First-principles data

compound; space group; method; remark; result
potassium copper bromide (K4CuBr5); R3m; DFT (LDA); doubtful: it relaxed to a cell whose proportions differ from the given one's by over 8%; "cell volume (hexagonal axes) 1056 Å³; number of formula units Z 3"
intermetallic Mn5Co; P-62m; MACE-MPA-0 (machine-learned potential); -; "cell volume 64.46 Å³; number of atoms in the cell 6; volume per atom 10.74 Å³"
fcc Pd; -; DFT-r2SCAN; -; "cell volume (4 atoms) 59.88 Å³; volume per atom 14.97 Å³"
intermetallic Au5Pb; R32; DFT-HSE06; -; cell volume (hexagonal axes, Z = 3) 344.4 Å³
hafnium sulfide (HfS2); P63/mmc; vdW-DF2; -; "cell volume 145.6 Å³; number of formula units Z 2"
Pd2Pt13; P-1; DFT-PBEsol; -; "cell volume 224.3 Å³; number of atoms in the cell 15"
intermetallic Mg3MoW2Rh6; Cmmm; DFT-PBEsol; -; "cell volume 350.6 Å³; number of formula units Z 2"
copper zinc tin sulfide (Cu2ZnSnS4); Aem2; DFT-r2SCAN; -; cell volume (Z = 4) 641.5 Å³